Simulation summary

Formula & Space group & Theory & Remark & Result \\
\hline
BiNa$_3$O$_3$ & I$\bar{4}$3m & DFT (r2SCAN) & signs depend on the cell's orientation & ionic part of the EO coefficient r$_{41}$ 0.16 pm/V \\
CuS$_2$Y & P2$_1$2$_1$2$_1$ & DFT (r2SCAN) & signs depend on the cell's orientation & ionic part of the EO coefficient r$_{63}$ 2.27 pm/V; ionic part of the EO coefficient r$_{52}$ 1.85 pm/V; ionic part of the EO coefficient r$_{41}$ 0.86 pm/V \\